Simulation summary

According to r²SCAN+U shifted to the HSE06 gap, La2ZnCoO6 in R-3 has a refractive index in the long-wavelength limit of 2.55, an ε_inf of 6.52, a refractive index n (λ = 589 nm) of 2.85, a birefringence Δn at long wavelengths of 0.039, a birefringence (λ = 589 nm) of 0.056 and a threshold energy for direct absorption of 1 per micrometer of 2.51 eV.
At the r²SCAN shifted to the HSE06 gap level, AgAl(SeO4)2 in P-3 shows a refractive index in the long-wavelength limit of 1.78, an ε_inf of 3.15, a refractive index n (λ = 589 nm) of 1.80, a birefringence Δn at long wavelengths of 0.004, a birefringence (λ = 589 nm) of 0.005 and an Abbe coefficient of 51.
At the r²SCAN shifted to the HSE06 gap with spin–orbit coupling level, Cs2U3O14Te2 in P-1, No. 2 shows a refractive index in the long-wavelength limit of 1.83, an ε_inf of 3.36, a refractive index n (λ = 589 nm) of 1.87, a birefringence Δn at long wavelengths of 0.088, a birefringence (λ = 589 nm) of 0.098 and an Abbe coefficient of 27.
At the r²SCAN shifted to the HSE06 gap with spin–orbit coupling level, Pb3GeBr6Cl2 in C2/m, No. 12 shows a refractive index in the long-wavelength limit of 2.28, an ε_inf of 5.21, a refractive index n (λ = 589 nm) of 2.47, a birefringence Δn at long wavelengths of 0.097, a birefringence (λ = 589 nm) of 0.138 and a threshold energy for direct absorption of 1 per micrometer of 2.57 eV.
At the r²SCAN+rVV10 shifted to the HSE06 gap level, Pb3Se2S in Immm, No. 71 shows a refractive index in the long-wavelength limit of 3.97, an ε_inf of 15.8, a refractive index n (λ = 589 nm) of 5.03, a birefringence Δn at long wavelengths of 0.012, a birefringence (λ = 589 nm) of 0.084 and a threshold energy for direct absorption of 1 per micrometer of 0.93 eV.
According to r²SCAN+rVV10 shifted to the HSE06 gap, AlGaMgSe4 in I-4, No. 82 has a refractive index in the long-wavelength limit of 2.36, an ε_inf of 5.57, a refractive index n (λ = 589 nm) of 2.49, a birefringence Δn at long wavelengths of 0.018, a birefringence (λ = 589 nm) of 0.029 and an Abbe coefficient of 14.
At the r²SCAN+rVV10 shifted to the HSE06 gap level, TlIn2PaCl8 in P2/m shows a refractive index in the long-wavelength limit of 2.00, an ε_inf of 4.00, a refractive index n (λ = 589 nm) of 2.33, a birefringence Δn at long wavelengths of 0.142, a birefringence (λ = 589 nm) of 0.574 and a threshold energy for direct absorption of 1 per micrometer of 2.06 eV.
According to r²SCAN+rVV10 shifted to the HSE06 gap, C10H7Br5O in P-1, No. 2 has a refractive index in the long-wavelength limit of 1.86, an ε_inf of 3.45, a refractive index n (λ = 589 nm) of 1.91, a birefringence Δn at long wavelengths of 0.299, a birefringence (λ = 589 nm) of 0.346 and an Abbe coefficient of 22.
According to r²SCAN+U shifted to the HSE06 gap, nickel(III) phosphate in Pna2_1, No. 33 has a refractive index in the long-wavelength limit of 1.86, an ε_inf of 3.46, a refractive index n (λ = 589 nm) of 2.00, a birefringence Δn at long wavelengths of 0.030, a birefringence (λ = 589 nm) of 0.045 and an Abbe coefficient of 6.8.
At the r²SCAN+U shifted to the HSE06 gap level, Li2Mn3SbO8 in C2/m shows a refractive index in the long-wavelength limit of 2.03, an ε_inf of 4.13, a refractive index n (λ = 589 nm) of 2.14, a birefringence Δn at long wavelengths of 0.189, a birefringence (λ = 589 nm) of 0.234 and a threshold energy for direct absorption of 1 per micrometer of 2.61 eV.
According to r²SCAN+rVV10 shifted to the HSE06 gap, InHoSrCl6 in P-31c, No. 163 has a refractive index in the long-wavelength limit of 1.78, an ε_inf of 3.16, a refractive index n (λ = 589 nm) of 1.82, a birefringence Δn at long wavelengths of 0.022, a birefringence (λ = 589 nm) of 0.021 and an Abbe coefficient of 25.
According to r²SCAN shifted to the HSE06 gap, AuK2RbO2 in Pnnm, No. 58 has a refractive index in the long-wavelength limit of 1.82, an ε_inf of 3.32, a refractive index n (λ = 589 nm) of 1.89, a birefringence Δn at long wavelengths of 0.088, a birefringence (λ = 589 nm) of 0.111 and an Abbe coefficient of 17.
At the r²SCAN shifted to the HSE06 gap level, magnesium aluminate in R3m, No. 160 shows a refractive index in the long-wavelength limit of 1.67, an ε_inf of 2.79, a refractive index n (λ = 589 nm) of 1.68, a birefringence Δn at long wavelengths of 0.000, a birefringence (λ = 589 nm) of 0.000 and an Abbe coefficient of 78. When MgAl2O4 (Fd-3m) is measured, the electronic permittivity is 3 (square of refractive index). When MgAl2O4 (spinel, Fd-3m) is measured, the refractive index is 1.715 (typical value, natural gem).
At the r²SCAN shifted to the HSE06 gap level, Hg2LiRbF8 in P-1, No. 2 shows a refractive index in the long-wavelength limit of 1.77, an ε_inf of 3.12, a refractive index n (λ = 589 nm) of 2.11, a birefringence Δn at long wavelengths of 0.498, a birefringence (λ = 589 nm) of 1.158 and a threshold energy for direct absorption of 1 per micrometer of 2.36 eV.
According to r²SCAN+rVV10 shifted to the HSE06 gap, AuO2F in C222_1, No. 20 has a refractive index in the long-wavelength limit of 2.62, an ε_inf of 6.88, a refractive index n (λ = 589 nm) of 3.36, a birefringence Δn at long wavelengths of 0.749, a birefringence (λ = 589 nm) of 0.895 and a threshold energy for direct absorption of 1 per micrometer of 2.26 eV.
At the r²SCAN+rVV10 shifted to the HSE06 gap level, HfNaCl14 in P1, No. 1 shows a refractive index in the long-wavelength limit of 2.03, an ε_inf of 4.12, a birefringence Δn at long wavelengths of 0.790, a birefringence (λ = 589 nm) of 0.133, a threshold energy for direct absorption of 1 per micrometer of 1.33 eV and a computed optical absorption onset relative to Eg of 0.05 eV.